First-principles data

When orthorhombic AlV6Sb in Amm2 is calculated with r²SCAN, the magnetization M is 0.1 μB/atom. We ran r²SCAN on rhombohedral ZrEuAs2 in R-3m and found that its magnetization M is 0.0 μB/atom. When Ti2GeO2 in Pmmn is calculated with PBEsol, the magnetization M is 0.0 μB/atom. We ran r²SCAN on hexagonal CoFeAs in P-62m and found that its magnetization M is 0.0 μB/atom.